Computed values

Fe4ZnGa [C2/m], (010) surface, 4.0 Å film | r²SCAN | net magnetization: 1.85 Bohr magnetons per atom
BiLuSrBaO6 [Pc, No. 7] | HSE | net magnetization: 0.00 Bohr magnetons per atom
B2 AlCo [Pm-3m, No. 221] | r2SCAN+rVV10 | net magnetization: 0.00 Bohr magnetons per atom
VK2Cl4F [P4/mmm, No. 123] | r2SCAN+U+rVV10 | net magnetization: 0.00 Bohr magnetons per atom